First-principles data

When Li$_2$FeBr$_4$ (110) in Cmmm (terminated by a half-occupied layer of Li, with 2 Br beneath, from the bulk band edges) is calculated with r2SCAN+U, the surface ionization energy is 5.8 eV.
When FePtNi$_{14}$ in Amm2 is calculated with HISS, the theoretical bandgap is 0.0 eV.
We ran r2SCAN on Hf$_3$GeN in Cmcm and found that its ε$_1$ at 633 nm is 2.0 and its imaginary part of the relative permittivity at 633 nm is 17.
We ran r2SCAN+rVV10 with HSE06 band edges on a Ge interstitial in Hg$_2$GeO$_4$ in Fddd (chemical potentials set by the host's decomposition products) (remark: further charges may be stable) and found that its E$_f$(q = +2, E$_F$ = E$_{VBM}$) is 0.98 eV, its E$_f$(q = +1, E$_F$ = E$_{VBM}$) is 3.09 eV and its E$_f$(q = 0, E$_F$ = E$_{VBM}$) is 5.33 eV.
When CuAlF$_6$ (11$\bar{2}$0) in R$\bar{3}$ (9.7-Å-thick slab) is calculated with PBEsol, the net magnetic moment μ is 0.1 Bohr magnetons per atom.
When La$_8$CoGa$_2$ in C2/m is calculated with r2SCAN, the g(E$_F$) is 0.80 per eV per atom.
When ordered Mg$_{0.4}$Cd$_{0.2}$Zn$_{0.4}$Se in I$\bar{4}$m2 is calculated with PET-OMAD-S (machine-learned potential), the bulk modulus B is 53 GPa.
We ran r2SCAN on Na3As in P63/mmc and found that its net magnetic moment μ is 0.0 Bohr magnetons per atom.
When Mg$_3$IrO$_6$ in R$\bar{3}$ is calculated with r2SCAN, the rms displacement of Mg along c at 298 K is 0.077 Å, the root-mean-square displacement of magnesium perpendicular to the c axis at 298 K is 0.075 Å, the rms displacement of Ir along c at 298 K is 0.056 Å, the root-mean-square displacement of iridium perpendicular to the c axis at 298 K is 0.055 Å, the rms displacement of O along c at 298 K is 0.079 Å and the root-mean-square displacement of oxygen perpendicular to the c axis at 298 K is 0.076 Å.
When ordered Ta$_{0.5}$Nb$_{0.5}$AsO$_5$ in Amm2 (with the lattice vectors of TaNbV$_2$O$_{10}$) is calculated with HISS, the theoretical bandgap is 5.6 eV.
We ran r2SCAN+rVV10 on the cubic In$_2$O$_3$(110)/monoclinic LiTa$_3$O$_8$(110) interface and found that its interfacial work of separation is 2.11 J/m^2, its d$_{min}$ (film–substrate) is 1.95 Å and its interface dipole Δ is -2.83 eV.
We ran r2SCAN+rVV10 on HfCl4 in C2/c and found that its hole band mass in a direction inclined at 4° to [100] is 1.6 m_e, its hole effective mass along [010] is 1.9 m_e and its m* of holes at 4° from the normal to (001) is 11 m_e.
When Zr$_2$Pd$_3$Si$_4$ in Cmce is calculated with r2SCAN, the unscreened free-electron (Drude) plasma energy is 3.05 eV, the lowest principal unscreened plasma frequency is 2.37 eV, the first (lowest) plasmon energy is 18.41 eV, the solar absorptance of an opaque sample is 47 %, the luminous transmittance of a 10 nm thick film is 24 % and the width of the photon-energy range with hyperbolic dispersion is 0.00 eV.
We ran r2SCAN+U on KV4O8 in C2/m and found that its heat of formation is -2.5 eV/atom.
We ran r2SCAN+rVV10 on LiUO2(AsO4)·4H2O in P4/n and found that its phonon cutoff frequency is 3541 cm⁻¹, its average phonon frequency is 881 cm⁻¹, its Debye temperature Θ$_D$ based on the mean phonon frequency ⟨ω⟩ is 1691 K, its largest gap in the phonon spectrum is 1668 cm⁻¹, its zero-point energy correction is 163.9 meV per atom and its specific heat at constant volume at 298 K is 0.616 J/g·K.
We ran r2SCAN+rVV10 on the monoclinic Ca$_3$WO$_6$(001)/orthorhombic BaTiO$_3$(100) interface and found that its interfacial work of separation is 2.97 J/m^2, its d$_{min}$ (film–substrate) is 1.82 Å and its interface dipole Δ is -1.81 eV.
We ran r2SCAN on Ca$_2$CuScO$_3$Se in P4/nmm and found that its Sc–O nearest-neighbor distance is 1.97 Å, its Ca–O nearest-neighbor distance is 2.18 Å and its Cu–Se nearest-neighbor distance is 2.50 Å.
We ran r2SCAN on ZrTi$_6$Sb$_6$ in P6/mmm and found that its average interband dielectric loss factor ε″ over the 800–2500 nm band is 35.
We ran HSE06+D3 on sphalerite-type CdSe and found that its theoretical bandgap is 1.6 eV. Experiment gives it a band gap of 1.7 eV (sphalerite, 300 K, direct).
When TaWMo$_4$ in Cmmm is calculated with AM05, the heat of formation is -0.1 eV/atom.
We ran an optimally tuned hybrid with spin-orbit coupling on IrP$_2$ in Fdd2 and found that its theoretical bandgap is 0.9 eV. Experiment gives IrP2 (arsenopyrite, P21/c) an optical gap of 1.0 eV (powder, 295 K, approximate, diffuse reflectance).
When C$_{14}$H$_{22}$CuN$_4$ in P$\bar{1}$ is calculated with LDA, the net magnetic moment μ is 0.0 Bohr magnetons per atom.
We ran r2SCAN on Sc$_3$Rh$_3$Ga$_8$ in Immm and found that its cell volume per atom is 17 Å³/atom.
We ran r2SCAN+rVV10 on C2H8BrN in C2/c and found that its hole effective mass along a direction 15° from [101] is 1.6 m_e, its hole effective mass along a direction 17° from [10$\bar{1}$] is 3.7 m_e and its hole effective mass along [010] is 8.6 m_e.